With HSE06, we obtain for Sn3Pu [Pm-3m, cubic] (remark: not the ground state) a unit cell volume (Z = 1) of 101.3 Å³.
Calculations on In2Ba3O5F2 [I4/mmm, tetragonal] with PET-OMAD-S (machine-learned potential) yield a unit cell volume (Z = 2) of 397.6 Å³.
With PET-OMAD-S (machine-learned potential), we obtain for LiW2O4 [Fd-3m] a unit cell volume (Z = 8) of 565.7 Å³.
Calculations on HP3-SiS2 with rev-vdW-DF2 yield a unit cell volume (12 atoms) of 258.0 Å³ and a volume per atom of 21.50 Å³.
With r2SCAN+U, we obtain for CrNa2KF6 [P4mm, tetragonal] a unit cell volume of 138.1 Å³ and a number of atoms in the cell of 10.
Calculations on Cs3Au3Bi2 [C2/c] with r²SCAN yield a unit cell volume (Z = 4) of 1336 Å³.
Calculations on MoBO3 [C2/c] with HSE06 yield a unit cell volume (40 atoms) of 348.4 Å³ and a volume per atom of 8.710 Å³.
With r2SCAN+rVV10, we obtain for Fr2Sr2BiSb [P4mm] a unit cell volume of 293.9 Å³, a number of atoms in the cell of 6 and a volume per atom of 48.99 Å³.
Calculations on Ga8P3Sb5 [P3m1] with r²SCAN yield a unit cell volume of 408.0 Å³ and a number of atoms in the cell of 16.
Calculations on Ga4Pd3RhY2 [P-4m2, tetragonal] with r²SCAN yield a unit cell volume (Z = 1) of 181.1 Å³ and a volume per atom of 18.11 Å³.
Calculations on TiVCN [Cm, monoclinic] with r²SCAN yield a unit cell volume (Z = 2) of 74.30 Å³.
With HSE06, we obtain for V10HfO27 [P1, triclinic] a unit cell volume (Z = 1) of 754.7 Å³.
Calculations on BiLaO2Se [I4mm, tetragonal] with r²SCAN yield a unit cell volume of 195.7 Å³ and a number of atoms in the cell of 10.
Calculations on Y3LaO6 [Cm, monoclinic] with PBEsol yield a unit cell volume (20 atoms) of 278.9 Å³ and a volume per atom of 13.95 Å³.
Calculations on Ag3CsF6 [Cmmm, orthorhombic] with PBEsol yield a unit cell volume of 344.9 Å³, a number of formula units Z of 2 and a volume per atom of 17.24 Å³.
With r²SCAN, we obtain for VTi2N3 [I4/mmm, tetragonal] a unit cell volume of 111.1 Å³ and a number of formula units Z of 2.
With r2SCAN+rVV10, we obtain for Au3MoP2 [Cm, monoclinic] a unit cell volume (156 atoms) of 2508 Å³.
With PET-MAD-S 1.6 (machine-learned potential), we obtain for rutile GeO2 a unit cell volume of 55.88 Å³ and a number of formula units Z of 2.
Calculations on cubic AlSb with MS2 yield a unit cell volume (8 atoms) of 235.5 Å³.
With rev-vdW-DF2, we obtain for SnSiPAs [R3m] a unit cell volume (hexagonal axes) of 272.4 Å³ and a number of atoms in the cell of 12.
Calculations on Sn3Pb7Au3Pt7Zr4Sc3Th3 [R3m, rhombohedral] with r2SCAN+rVV10 yield a unit cell volume (hexagonal axes) of 2129 Å³ and a number of formula units Z of 3.
With PBEsol, we obtain for ZnHg2MgSe4 [C2, monoclinic] a unit cell volume of 847.7 Å³, a number of atoms in the cell of 32 and a volume per atom of 26.49 Å³.
Calculations on CuSbSe2 [P-3m1] with r2SCAN+rVV10 yield a unit cell volume (Z = 1) of 85.68 Å³ and a volume per atom of 21.42 Å³.
Calculations on Ge5Sn3 [R3m] with GFN1-xTB (tight binding) yield a unit cell volume (hexagonal axes, 24 atoms) of 654.0 Å³.
Calculations on Zn2Cd2Se3Te [Cm, monoclinic] with r2SCAN+rVV10 yield a unit cell volume (16 atoms) of 427.6 Å³.
Calculations on VS [Pmmn, orthorhombic] with r²SCAN yield a unit cell volume (4 atoms) of 63.64 Å³.
Calculations on AgSbBr4 [C2/c, monoclinic] with r2SCAN+rVV10 yield a unit cell volume of 724.6 Å³, a number of formula units Z of 4 and a volume per atom of 30.19 Å³.
With r²SCAN, we obtain for NbSTe [R3m, rhombohedral] a unit cell volume (hexagonal axes) of 217.8 Å³ and a number of atoms in the cell of 9.
Calculations on Cd5MgTe6 [P3m1, trigonal] with r²SCAN yield a unit cell volume of 421.2 Å³, a number of atoms in the cell of 12 and a volume per atom of 35.10 Å³.
Calculations on NbTaLu2O8 [P2, monoclinic] with PBEsol yield a unit cell volume (12 atoms) of 140.7 Å³ and a volume per atom of 11.73 Å³.
Calculations on 1T-ZrS2 with r²SCAN yield a unit cell volume of 71.97 Å³ and a number of atoms in the cell of 3.
With PBEsol, we obtain for CrMnSi [P3m1] a unit cell volume of 65.10 Å³ and a number of atoms in the cell of 6.